Simulation summary

Task: estimate the HSE06 hybrid DFT result for GdCo$_{3}$Pt$_{2}$ in P6/mmm.
Answer: unit cell volume 101.1 Å³ and number of formula units Z 1